Calculated properties

| Crystal | Space group | System | Method | Result |
|---|---|---|---|---|
| KLiZnO2 | C2/m, no. 12 | - | AMSET without the carriers' screening of phonons (r2SCAN's bands fitted to HSE06's, with spin-orbit coupling) | share of polar phonons in the pure crystal's scattering of electrons at 600 K 99 %; ratio of the best axis's peak power factor with electrons at 600 K by AMSET to the worst axis's at that doping 1.3; peak power factor with electrons at 600 K by AMSET along the best axis 1.7 μW/(cm K²); conductivity with 10¹⁹ electrons per cm³ at 600 K by AMSET 15 S/cm; mobility with 10¹⁹ electrons per cm³ at 600 K by AMSET 9 cm²/(V s) |
| AgCuSiTe3 | Cc | temperature: 600, bands: hse06, carriers: electrons, doping: 19 | AMSET without the carriers' screening of phonons (r2SCAN's bands fitted to HSE06's, with spin-orbit coupling) | share of polar phonons in the pure crystal's scattering of electrons at 600 K 66 %; rate at which polar phonons scatter electrons in the pure crystal at 600 K 40.1 per ps; Seebeck coefficient with 10¹⁹ electrons per cm³ at 600 K by AMSET -388 μV/K |